Calculated properties

TlCrGe2Cl8 (P-3) | r2SCAN+U+rVV10 | DOS effective mass md* of the conduction band: 5.0 m_0 | effective DOS Nc (T = 300 K): 2.8e+20 cm⁻³ | E(next same-spin CB) − E(lowest CB): 0.06 eV | separation between Ec↑ and Ec↓: 0.87 eV | hole effective mass: 4.0 m_0 | mdh*: 3.8 m_0